Within HSE06+D3, Li2HfI6 (space group #148) is found to have a lowest optical phonon at the zone centre (negative if imaginary) of 46.61 cm⁻¹.